{"formula": "monoclinic ordered Hg0.5Cd0.5O", "sg": "P2_1/c", "case": "(11-1) surface", "xc": "r2SCAN+rVV10", "specific surface energy [J m⁻²]": 0.75}
{"formula": "Ag2FeAlO4", "sg": "P-3m1", "case": "at 300 K", "xc": "r2SCAN+U", "phonon thermal conductivity along the a axis [W/(m K)]": 26, "lattice thermal conductivity along the b axis [W/(m K)]": 26, "lattice thermal conductivity along the c axis [W/(m K)]": 26}